DFT results

Formula & Space group & Method & Formation energy from the elements [eV per atom] \\
\hline
Ag$_2$InGeSe$_4$ & #31 & r2SCAN+rVV10 & -0.28 \\